DFT results

r²SCAN + spin-orbit coupling run on As2Te3O11 (P-1), holes finished: S (600 K, doping 1e+18 cm⁻³) = 731 μV/K, S (600 K, doping 1e+19 cm⁻³) = 533 μV/K, S (600 K, doping 1e+20 cm⁻³) = 336 μV/K, S (600 K, doping 1e+21 cm⁻³) = 151 μV/K
r²SCAN + spin-orbit coupling run on rhombohedral tricalcium silicate, valence-band holes finished: S (600 K, doping 1e+18 cm⁻³) = 737 μV/K, S (600 K, doping 1e+19 cm⁻³) = 538 μV/K, S (600 K, doping 1e+20 cm⁻³) = 339 μV/K, S (600 K, doping 1e+21 cm⁻³) = 132 μV/K
r²SCAN + spin-orbit coupling run on Ba2NdBiO6 (C2/m), conduction electrons finished: S (600 K, doping 1e+18 cm⁻³) = -509 μV/K, S (600 K, doping 1e+19 cm⁻³) = -316 μV/K, S (600 K, doping 1e+20 cm⁻³) = -163 μV/K, S (600 K, doping 1e+21 cm⁻³) = -66 μV/K
HSE06 + spin-orbit coupling run on Li3NbO4 (Pmn21), holes (remark: The holes are so heavy that they may hop rather than move in bands, which the calculation assumes) finished: S (600 K, doping 1e+18 cm⁻³) = 889 μV/K, S (600 K, doping 1e+19 cm⁻³) = 691 μV/K, S (600 K, doping 1e+20 cm⁻³) = 493 μV/K, S (600 K, doping 1e+21 cm⁻³) = 297 μV/K